DFT results

formula; space group; theory; result; lab value
AlAu; Pnma; r2SCAN meta-GGA; "energy above hull 5 meV/atom; cohesive energy 3.91 eV/atom; states at Fermi level 0.23 per eV per atom; unenhanced Sommerfeld coefficient 1.10 mJ/(mol K²); density 10.77 g/cm³; formation energy with spin-orbit coupling -0.436 eV/atom"; "AlAu (distorted MnP (B31) type, P21/m): density = 11 g/cm³ (X-ray density, Guinier X-ray diffraction); AlAu (phase not stated): formation enthalpy = -0.401 eV/atom (298 K)"
Sr4Bi3; I-43d; r2SCAN+rVV10; "energy above hull 22 meV/atom; cohesive energy 3.30 eV/atom; states at Fermi level 0.81 per eV per atom; unenhanced Sommerfeld coefficient 13.30 mJ/(mol K²); density 6.29 g/cm³; formation energy with spin-orbit coupling -1.113 eV/atom"; -
AuPd3Sr4; Pmm2; r2SCAN meta-GGA; "energy above hull 0.0 meV/atom; cohesive energy 3.53 eV/atom; states at Fermi level 0.36 per eV per atom; unenhanced Sommerfeld coefficient 6.72 mJ/(mol K²); density 6.48 g/cm³; formation energy with spin-orbit coupling -0.667 eV/atom"; -
1T-SiTe2; P-3m1; r2SCAN+rVV10; "energy above hull 121 meV/atom; cohesive energy 3.24 eV/atom; states at Fermi level 0.49 per eV per atom; unenhanced Sommerfeld coefficient 3.45 mJ/(mol K²); density 5.62 g/cm³; formation energy with spin-orbit coupling 0.038 eV/atom"; SiTe2 (phase not stated): density = 4.39 g/cm³
Sr2PtZn2; C2/m; r2SCAN meta-GGA; "energy above hull 11 meV/atom; cohesive energy 3.00 eV/atom; states at Fermi level 0.60 per eV per atom; unenhanced Sommerfeld coefficient 7.05 mJ/(mol K²); density 6.44 g/cm³; formation energy with spin-orbit coupling -0.538 eV/atom"; -
PdSnTi; P6_3/mmc; r2SCAN meta-GGA; "energy above hull 92 meV/atom; cohesive energy 4.56 eV/atom; states at Fermi level 0.56 per eV per atom; unenhanced Sommerfeld coefficient 3.99 mJ/(mol K²); density 8.53 g/cm³; formation energy with spin-orbit coupling -0.540 eV/atom"; -
Al3Mg2Mn; Cmcm; r2SCAN meta-GGA; "energy above hull 0.0 meV/atom; cohesive energy 3.05 eV/atom; states at Fermi level 0.30 per eV per atom; unenhanced Sommerfeld coefficient 4.20 mJ/(mol K²); density 2.97 g/cm³"; -
Ca2Ga3Pt; Cm; r2SCAN meta-GGA; "energy above hull 2 meV/atom; cohesive energy 3.85 eV/atom; states at Fermi level 0.31 per eV per atom; unenhanced Sommerfeld coefficient 4.44 mJ/(mol K²); density 6.52 g/cm³; formation energy with spin-orbit coupling -0.783 eV/atom"; -
B2C5Dy5; P4/ncc; r2SCAN meta-GGA; "energy above hull 0.0 meV/atom; states at Fermi level 0.29 per eV per atom; unenhanced Sommerfeld coefficient 8.2 mJ/(mol K²); density 8.37 g/cm³"; -
Bi3Ti2Zr3; P6_3/mcm; r2SCAN meta-GGA; "energy above hull 74 meV/atom; cohesive energy 4.48 eV/atom; states at Fermi level 0.87 per eV per atom; unenhanced Sommerfeld coefficient 16.48 mJ/(mol K²); density 9.35 g/cm³; formation energy with spin-orbit coupling -0.283 eV/atom"; -
GaPt4Sc2Sn; Amm2; r2SCAN meta-GGA; "energy above hull 47 meV/atom; cohesive energy 5.63 eV/atom; states at Fermi level 0.33 per eV per atom; unenhanced Sommerfeld coefficient 6.24 mJ/(mol K²); density 12.48 g/cm³; formation energy with spin-orbit coupling -0.992 eV/atom"; -
Au2HfPd4; P1; r2SCAN meta-GGA; "energy above hull 45 meV/atom; cohesive energy 4.75 eV/atom; states at Fermi level 0.29 per eV per atom; unenhanced Sommerfeld coefficient 4.83 mJ/(mol K²); density 14.61 g/cm³; formation energy with spin-orbit coupling -0.530 eV/atom"; -
CSc2Si2W2; C2/m; r2SCAN meta-GGA; "energy above hull 71 meV/atom; cohesive energy 6.37 eV/atom; states at Fermi level 0.22 per eV per atom; unenhanced Sommerfeld coefficient 3.64 mJ/(mol K²); density 7.78 g/cm³; formation energy with spin-orbit coupling -0.512 eV/atom"; -
La4S8Y3; C2/m; r2SCAN+rVV10; "energy above hull 82 meV/atom; cohesive energy 6.01 eV/atom; states at Fermi level 0.38 per eV per atom; unenhanced Sommerfeld coefficient 13.5 mJ/(mol K²); density 4.84 g/cm³"; -
CoCuPd6; P4/mmm; r2SCAN meta-GGA; "energy above hull 24 meV/atom; cohesive energy 4.18 eV/atom; states at Fermi level 1.06 per eV per atom; unenhanced Sommerfeld coefficient 20.00 mJ/(mol K²); density 11.13 g/cm³"; -
Au2CuMn; Pmmn; r2SCAN meta-GGA; "energy above hull 28 meV/atom; cohesive energy 3.69 eV/atom; states at Fermi level 0.37 per eV per atom; unenhanced Sommerfeld coefficient 3.52 mJ/(mol K²); density 13.78 g/cm³; formation energy with spin-orbit coupling -0.214 eV/atom"; -
Mg3MnNi8; R3m; r2SCAN meta-GGA; "energy above hull 24 meV/atom; cohesive energy 3.96 eV/atom; states at Fermi level 0.74 per eV per atom; unenhanced Sommerfeld coefficient 21.0 mJ/(mol K²); density 6.55 g/cm³"; -
CmNi2Pt3; P6/mmm; r2SCAN meta-GGA; "energy above hull 9 meV/atom; cohesive energy 5.64 eV/atom; states at Fermi level 0.85 per eV per atom; unenhanced Sommerfeld coefficient 2.41 ×10⁻⁴ k_B/K per atom; density 16.04 g/cm³; net moment 6.94 μB per formula unit"; -
Li3Ag2Cl6; C2/m; r2SCAN meta-GGA; "energy above hull 49 meV/atom; cohesive energy 3.01 eV/atom; states at Fermi level 0.39 per eV per atom; unenhanced Sommerfeld coefficient 10.1 mJ/(mol K²); density 3.37 g/cm³"; -
Ba3IrK3O8; R-3m; r2SCAN meta-GGA; "energy above hull 72 meV/atom; cohesive energy 4.42 eV/atom; states at Fermi level 0.64 per eV per atom; unenhanced Sommerfeld coefficient 22.6 mJ/(mol K²); density 4.69 g/cm³; formation energy with spin-orbit coupling -1.865 eV/atom"; -
AlErGe; Cmcm; r2SCAN meta-GGA; "energy above hull 0.0 meV/atom; states at Fermi level 0.25 per eV per atom; unenhanced Sommerfeld coefficient 1.77 mJ/(mol K²); density 7.51 g/cm³"; -
Ga2RuSrZn; P4/mmm; r2SCAN meta-GGA; "energy above hull 0.0 meV/atom; cohesive energy 3.46 eV/atom; states at Fermi level 0.29 per eV per atom; unenhanced Sommerfeld coefficient 3.45 mJ/(mol K²); density 5.95 g/cm³"; -
Mn2Fe2Co2GaAl; P-4m2; r2SCAN meta-GGA; "energy above hull 161 meV/atom; cohesive energy 4.08 eV/atom; states at Fermi level 0.59 per eV per atom; unenhanced Sommerfeld coefficient 11.12 mJ/(mol K²); density 7.52 g/cm³"; -
CrFe4Mo; F-43m; r2SCAN meta-GGA; "energy above hull 203 meV/atom; cohesive energy 4.43 eV/atom; states at Fermi level 0.56 per eV per atom; unenhanced Sommerfeld coefficient 7.92 mJ/(mol K²); density 8.03 g/cm³"; -